DFT results

With r2SCAN meta-GGA, we obtain for ZrNb2B4 (Immm, orthorhombic) a bulk modulus B of 262 GPa.
With r2SCAN meta-GGA, we obtain for Sn2Ge (Pnna, orthorhombic) a bulk modulus B of 46 GPa.
With r²SCAN+rVV10, we obtain for RuZnB (Fddd, orthorhombic) a bulk modulus B of 201 GPa.
Calculations on Mn2CoInC (P4/mmm, tetragonal) with r2SCAN meta-GGA yield a bulk modulus B of 149 GPa.
With r2SCAN meta-GGA, we obtain for Mg4P6N12Te (P6_3mc, hexagonal) a bulk modulus B of 151 GPa.
Calculations on HfZr3Mn8 (R3m, rhombohedral) with r2SCAN meta-GGA yield a bulk modulus B of 77 GPa.
With r2SCAN meta-GGA, we obtain for Ta2W3Si10 (I4/mmm, tetragonal) a bulk modulus B of 217 GPa.
With r²SCAN+rVV10, we obtain for Tl3Zn2Ta3O14 (R-3m, rhombohedral) a bulk modulus B of 160 GPa.